Simulation summary

Q: What does r2SCAN+rVV10 give for Pm-3m YZn(100) on Pnma BaCO3(101) (remark: this method failed a lab check: work of separation)?
A: The ideal work of separation is 0.624 J/m².

Task: estimate the r2SCAN+rVV10 result for a film of MgSe(100) on CaGeN2(001).
Answer: ideal work of separation 1.23 J/m², shortest interatomic distance across the interface 2.02 Å and interfacial dipole shift 0.33 eV